ZnAgAu5 in P4/mmm by r2SCAN → unit cell volume (7 atoms) 124.6 Å³
Cd3ZnSe2Te2 in P3m1 by PET-OMat-S+D3(BJ) (machine-learned potential) → conventional cell volume 240.4 Å³, number of atoms in the cell 8, volume per atom 30.05 Å³
Sc6InN7 in R-3m by PBE → volume of the conventional unit cell (hexagonal axes) 491.0 Å³, number of formula units Z 3
beta-PdCu by SevenNet-0 (machine-learned potential) → unit cell volume 27.42 Å³, number of atoms in the cell 2, volume per atom 13.71 Å³
SnCs4Cl6 in P4/nmm by r2SCAN+rVV10 → volume of the unit cell 761.9 Å³, number of formula units Z 2
WZrHfN3 in P3m1 by PBE → unit cell volume 67.67 Å³, number of atoms in the cell 6, volume per atom 11.28 Å³
Rh2Ta in P63/mmc by optPBE-vdW → volume of the conventional unit cell (Z = 2) 93.34 Å³
La2Sr2O5 in C2/m by r2SCAN → volume of the conventional unit cell (144 atoms) 2485 Å³
Ti2LaBaO5 in P4/mmm by r2SCAN → conventional cell volume (9 atoms) 121.7 Å³, volume per atom 13.52 Å³
CoRuMnSi in F-43m by MACE-MPA-0 (machine-learned potential) → unit cell volume 195.2 Å³, number of formula units Z 4, volume per atom 12.20 Å³
Nb3Zr in Cmmm by PBEsol → unit cell volume (8 atoms) 147.7 Å³, volume per atom 18.47 Å³
K2P4S7 in C2/c by PET-OMAD-S (machine-learned potential) → volume of the unit cell 1248 Å³, number of atoms in the cell 52
AlCl2I in C2/m by r2SCAN+D3(BJ) → unit cell volume (16 atoms) 545.6 Å³
Sc5MgO8 in F-43m by r2SCAN → volume of the conventional unit cell (Z = 4) 680.4 Å³
Al2NiZr3N in Fd-3m by r2SCAN → cell volume V (112 atoms) 1737 Å³
NbP in I41md by LDA → volume of the conventional unit cell (Z = 4) 122.1 Å³, volume per atom 15.27 Å³
WC-type molybdenum mononitride in P-6m2 by r2SCAN → unit cell volume (Z = 1) 20.14 Å³, volume per atom 10.07 Å³
β-tantalum oxynitride in P21/c by HSE06 → unit cell volume 127.2 Å³, number of formula units Z 4
Ga5AlN6 in R3 by MACE-MPA-0 (machine-learned potential) → unit cell volume (hexagonal axes) 414.7 Å³, number of formula units Z 3
Ca2SeH2 in P-3m1 by HSE06 → volume of the unit cell (5 atoms) 93.65 Å³
Na3AsS4 in P-421c by SevenNet-l3i5 (machine-learned potential) → unit cell volume 369.7 Å³, number of atoms in the cell 16, volume per atom 23.11 Å³
B6N5P in P-6m2 by PBE+D3(BJ) → cell volume V 121.9 Å³, number of atoms in the cell 12
TlAu6La2 in P-3m1 by PBEsol → cell volume 199.9 Å³, number of formula units Z 1
B2 rhodium aluminide by PBE → conventional cell volume (Z = 1) 27.26 Å³